Computed values

## RbTaI6 (space group R-3), (11-20) surface
the study of adsorption in HSE06 (starting from r2SCAN+rVV10's structures) results
energy of adsorption of CO from the Heyd–Scuseria–Ernzerhof (HSE06) functional: -0.06 eV